First-principles data

| Formula | Symmetry | System | Theory | Remark | Result |
|---|---|---|---|---|---|
| hexagonal Sc3RhIn3Sn2 | P-62m, no. 189 | - | DFT-r2SCAN | - | interband ε2 at 0.5 eV 11; interband ε2 at 0.75 eV 13; interband ε2 at 1 eV 21; interband ε2 at 1.25 eV 19; interband ε2 at 1.5 eV 24; interband ε2 at 2 eV 17 |
| rhombohedral ZnInGaO4 | R3m, no. 160 | substitutional Be on the In site (Be_In) | DD-RSH-CAM | - | E_ZPL (electron capture, initial charge 0) 2.26 eV; E_rel (e⁻ capture at q = 0) 1.35 eV; average phonon energy ⟨ħω⟩ for electron trapping at a defect of charge 0 49 meV; lower bound to the Huang-Rhys S factor for electron capture at a centre in charge state 0 27.6; classical barrier for nonradiative electron capture in the 0 charge state 0.16 eV; emission maximum assuming radiative electron capture by a center of charge 0 0.92 eV |
| orthorhombic CH4N2S | P21212, no. 18 | at 0.5 GPa | r2SCAN+rVV10 | - | me* 1.13 m0 |
| hexagonal LaNiGa | P63/mmc, no. 194 | - | HSE12 | - | density of states within about 0.4 eV of the Fermi energy 0.690 states/eV per atom |
| monoclinic Ba3Pd4Ag2 | C2/m, no. 12 | - | DFT-r2SCAN | - | 5p orbital population per Ba atom (occupied states) 6.0; Ba 5p-band center vs. EF (occupied states) -13.54 eV; 4d orbital population per Pd atom (occupied states) 9.6; Pd 4d-band center vs. EF (occupied states) -2.26 eV; 4d orbital population per Ag atom (occupied states) 9.9; Ag 4d-band center vs. EF (occupied states) -4.79 eV |
| monoclinic CdZnTeSe | Cc, no. 9 | hole carriers | HSE06 with spin–orbit coupling | - | maximum S²σ/τ at 300 K for abs(S) ≥ 100 μV/K 5.4 ×10¹⁰ W/(m K² s) |
| orthorhombic VB | Pnma, no. 62 | - | DFT-PBEsol | - | density of states within about 0.2 eV of the Fermi energy 0.276 states/eV per atom; ΔE (vs. Cmcm phase) 9.57 meV/atom |
| orthorhombic LuCrO3 | - | at 300 K | r2SCAN+U | - | cubic-to-harmonic force ratio in percent at classical thermal displacements 14; % of heat-carrying phonon scattering from 4ph processes 11; 100 × κC/(κP + κC) 4 |
| LaScO3/SrZr0.25Ge0.75O3 heterojunction (substrate: BiGa0.75In0.25O3(001)) | - | - | a dielectric-dependent hybrid with spin–orbit coupling | this method failed a lab check: barrier for electrons | CBO (SrZr0.25Ge0.75O3 relative to LaScO3) -1.678 eV |
| CdPtAgAu5 | Immm | - | TM | - | E_f -0.06 eV per atom |
| orthorhombic BaSrZnAs2 | Cmc21, no. 36 | - | r2SCAN and r2SCAN+rVV10 | - | largest electro-optic tensor element rij 1.16 pm/V; largest EO figure of merit n³r 34.2 pm/V; maximum electro-optic figure of merit n³r/ε (ε along the field) 1.90 pm/V |
| monoclinic Cu2Au5Zn2 | C2/m, no. 12 | - | DFT-r2SCAN | - | E_f -0.12 eV per atom |
| orthorhombic CuGa2Te4 | Fmm2, no. 42 | - | TM | - | density of states within about 0.4 eV of the Fermi energy 0.455 states/eV per atom |
| K2CuNbSe4 | Fddd | holes | r2SCAN with spin–orbit coupling | - | (PF/τ)_max (300 K) 12 ×10¹⁰ W/(m K² s); (PF/τ)_max (600 K) 26 ×10¹⁰ W/(m K² s); (PF/τ)_max (900 K) 34 ×10¹⁰ W/(m K² s) |
| rhombohedral Cs3PbCe3Te8 | R-3m, no. 166 | - | r2SCAN+rVV10 | - | Ce–Te nearest-neighbor distance 3.10 Å; Pb–Te nearest-neighbor distance 3.26 Å; Cs–Te nearest-neighbor distance 3.79 Å |
| tetragonal CeSi2 | I41/amd, no. 141 | - | DFT-r2SCAN | - | EFG Vzz (Si) -2.92 ×10²¹ V/m²; asymmetry parameter of the electric field gradient at Si 0.34 |